ordered Hf$_2$Sn$_{0.5}$Si$_{0.5}$ (P4/mcc) was studied in r2SCAN meta-GGA, where its plasma frequency ω$_p$ equals 3.22 eV, its v$_F$,rms equals 4.72 ×10⁵ m/s, its product of resistivity and mean free path equals 24.1 ×10⁻¹⁶ Ω m², its lowest free-carrier plasma energy equals 2.59 eV, its ω$_p$,max equals 4.22 eV and its ρ$_{0λ}$ along the best axis equals 15.1 ×10⁻¹⁶ Ω m². A neutral Pt vacancy (next to 8 Pt, 2 V and 2 Zr) in ZrVPt6 (P4/mmm) (32-atom cell, from the pure elements) was studied in r2SCAN meta-GGA, where its formation energy E$_f$ equals 2.03 eV. Within r2SCAN+rVV10 with HSE06 band edges, S vacancy in Bi3O2S3 (I4/mmm) (site 4e at 0 0 0.48, in the growth that favours it most) is found to have a formation energy for E$_F$ in the middle of the band gap of 0.30 eV. Sn on Bi's site in BiPS4 (Ibca) (site 8e at 0 0.25 0.11) was studied in r2SCAN+rVV10 with HSE06 band edges, where its FWHM at 300 K of the luminescence from electron capture by a centre of charge 0 equals 0.44 eV.